- CaLaPtCu (Amm2): SevenNet-0 (machine-learned potential) conventional cell volume 193.0 Å³, number of formula units Z 2
- La$_2$PdCu (Fm$\bar{3}$m): DFT-HSE06 conventional cell volume 399.4 Å³, number of atoms in the cell 16
- Fe$_2$BSb (P2$_1$): DFT-PBE conventional cell volume (Z = 2) 111.6 Å³, volume per atom 13.95 Å³
- Mo3Te4Se2 (P3m1): r²SCAN+rVV10 conventional cell volume (9 atoms) 221.7 Å³, volume per atom 24.63 Å³
- Al$_3$MoO$_6$ (R$\bar{3}$): r²SCAN+U conventional cell volume (hexagonal axes, 60 atoms) 565.2 Å³, volume per atom 9.420 Å³
- CsCl-type RhIn (Pm-3m): DFT-PBEsol conventional cell volume (2 atoms) 32.47 Å³, volume per atom 16.23 Å³
- NiNpMoO6 (P-31c): r²SCAN+U conventional cell volume 209.2 Å³, number of formula units Z 2
- ZrV3 (P4/nmm): SevenNet-l3i5 (machine-learned potential) conventional cell volume (Z = 2) 126.1 Å³